| Formula | Space group | Theory | Remark | Energy relative to the F4̄3m ordering [meV per atom] |
|---|---|---|---|---|
| tetragonal HfPtCuIn | #93 | LDA | doubtful: it includes the strain energy of another functional's geometry | 137.5 |